Simulation summary

Task: estimate the r2SCAN result for Ag2BaMg2 (space group I4/mmm).
Answer: interband ε2 (3 eV) 3.2 and interband ε2 (5 eV) 2.8